r2SCAN with hybrid band edges predicts that an Al0.6Si0.4O0.38N0.88/4H-SiC stack (remark: a learned potential made the glass) has a hole tunneling barrier of 0.818 eV.

r2SCAN with HSE06 band edges gives a Pt3Al electrode on SiO2 (remark: a learned potential made the glass; doubtful) a Schottky barrier height for holes of 4.39 eV.

r2SCAN with HSE06 band edges predicts that a Hf3Pb electrode on Al2O3 (remark: a learned potential made the glass; doubtful) has a Schottky barrier height for holes of 4.528 eV.

r2SCAN with HSE06 band edges gives a largely disordered CaW electrode on Al2O3, with 2 interfacial O atoms per nm² (remark: a learned potential made the glass; doubtful) a Schottky barrier height for holes of 5.16 eV.

r2SCAN with HSE06 band edges predicts that a crystalline Nb3Ir electrode on HfSiO4, with 7 interfacial O atoms per nm² (remark: a learned potential made the glass; doubtful) has a Schottky barrier height for holes of 4.136 eV.

r2SCAN+rVV10 with HSE06 band edges predicts that a PtTe2 contact to single-layer BiOI (remark: this method failed a lab check: a barrier's change between two contacts, against spectra) has a Schottky barrier height for holes of 2.29 eV.

r2SCAN with HSE06 band edges gives a crystalline MoTaN2 electrode on Al2O3, with 7 interfacial O atoms per nm² (remark: a learned potential made the glass; doubtful) a Schottky barrier height for holes of 2.697 eV.

r2SCAN with HSE06 band edges gives a Ru3Ta electrode on HfSiO4 (remark: a learned potential made the glass; doubtful) a Schottky barrier height for holes of 4.246 eV.